At the r2SCAN+rVV10 level, Cs₂IrCl₂F₄ (I4/mmm, No. 139) shows a volume of the conventional unit cell (18 atoms) of 397.1 Å³.
At the PBEsol level, Sn3Se4 (C2/m) shows a volume of the conventional unit cell of 382.0 Å³ and a number of atoms in the cell of 14.
At the r2SCAN+rVV10 level, UTa₃ (Fm-3m, No. 225) shows a volume of the conventional unit cell (16 atoms) of 299.2 Å³ and a volume per atom of 18.70 Å³.
At the revPBE level, WAl₄ (Cm, No. 8) shows a volume of the conventional unit cell of 492.0 Å³ and a number of atoms in the cell of 30.
According to HSE06, Rh2Al2Sn (P-3m1) has a volume of the conventional unit cell (5 atoms) of 82.96 Å³.
At the rigid-ion Morse (force field) level, Si3GeO8 (C2) shows a volume of the conventional unit cell (24 atoms) of 347.7 Å³.
According to LAK, CaSc₂Ru (P4/mmm, No. 123) has a volume of the conventional unit cell of 99.68 Å³ and a number of atoms in the cell of 4.
According to SevenNet-l3i5 (machine-learned potential), FeCuP (P4/nmm, No. 129) has a volume of the conventional unit cell of 73.70 Å³ and a number of formula units Z of 2.
At the r2SCAN level, La2PtZn3 (Pmm2) shows a volume of the conventional unit cell (6 atoms) of 136.2 Å³ and a volume per atom of 22.70 Å³.
According to r2SCAN, Nb₃V₃Mo₆Si₄ (P1, No. 1) has a volume of the conventional unit cell of 233.4 Å³ and a number of atoms in the cell of 16.
According to PBE, Mg₄CuAu₃Sn₄ (P-43m, No. 215) has a volume of the conventional unit cell (Z = 1) of 267.8 Å³.
According to SevenNet-l3i5 (machine-learned potential), Mg3SiO5 (R3m) has a volume of the conventional unit cell (hexagonal axes, 81 atoms) of 901.3 Å³.
At the r2SCAN level, Yb2BeSi3 (Fmmm) shows a volume of the conventional unit cell (Z = 8) of 862.6 Å³ and a volume per atom of 17.97 Å³.
At the rev-vdW-DF2 level, CdSn₂GeO₄ (Cm, No. 8) shows a volume of the conventional unit cell (Z = 2) of 254.9 Å³ and a volume per atom of 15.93 Å³.
At the PBEsol level, NpSb (Fm-3m, No. 225) shows a volume of the conventional unit cell (8 atoms) of 228.9 Å³.
According to PBEsol, Sr₂RuMnO₆ (I4/m, No. 87) (remark: not the ground state) has a volume of the conventional unit cell (20 atoms) of 226.8 Å³.
At the LDA level, Sn14GeC (F-43m) shows a volume of the conventional unit cell (64 atoms) of 1942 Å³.
According to r2SCAN, LiY₃Ga (Cmcm, No. 63) has a volume of the conventional unit cell (20 atoms) of 514.4 Å³.
At the PBEsol level, InPd₄Bi₃ (Imm2, No. 44) shows a volume of the conventional unit cell of 342.9 Å³, a number of formula units Z of 2 and a volume per atom of 21.43 Å³.
At the r2SCAN level, NbAg (P4/nmm, No. 129) shows a volume of the conventional unit cell (4 atoms) of 71.76 Å³.
At the mBEEF level, Y₂Zr₂Ir₄AlGa (C222, No. 21) shows a volume of the conventional unit cell of 389.5 Å³ and a number of atoms in the cell of 20.
According to HSE06, Mn₂AlGa (P4/mmm, No. 123) (remark: doubtful) has a volume of the conventional unit cell of 63.77 Å³, a number of atoms in the cell of 4 and a volume per atom of 15.94 Å³.
According to r2SCAN+rVV10, Na₂TlRuCl₈ (P2/m, No. 10) has a volume of the conventional unit cell of 289.4 Å³ and a number of formula units Z of 1.
At the EAM (force field) level, Ni₃Ag (I4/mmm, No. 139) shows a volume of the conventional unit cell (Z = 4) of 205.5 Å³ and a volume per atom of 12.84 Å³.
At the r2SCAN level, TiHfNbC₃ (I4mm, No. 107) shows a volume of the conventional unit cell (Z = 2) of 135.9 Å³ and a volume per atom of 11.33 Å³.
At the LDA level, Zr26N27 (Fm-3m) shows a volume of the conventional unit cell (Z = 4) of 2489 Å³.
According to r2SCAN, SrNiPdInSi (Pma2) has a volume of the conventional unit cell of 388.7 Å³ and a number of atoms in the cell of 20.
At the r2SCAN level, Pb₂Hf₂ZrO₈ (C2/m, No. 12) shows a volume of the conventional unit cell of 411.5 Å³ and a number of atoms in the cell of 26.
At the PBEsol level, Zr₆Bi₂SbO₆ (Fmmm, No. 69) (remark: doubtful: it relaxed to a cell whose proportions differ from the given one's by over 8%) shows a volume of the conventional unit cell (60 atoms) of 940.6 Å³.
At the TM level, Ti₄IrAu (P4/mmm, No. 123) shows a volume of the conventional unit cell of 96.21 Å³ and a number of formula units Z of 1.
According to r2SCAN, LaPdZn₃ (Cmcm, No. 63) has a volume of the conventional unit cell (20 atoms) of 389.0 Å³ and a volume per atom of 19.45 Å³.
At the MACE-MPA-0 (machine-learned potential) level, Sr₃PbHf₂O₉ (P-3m1, No. 164) shows a volume of the conventional unit cell of 219.5 Å³ and a number of atoms in the cell of 15.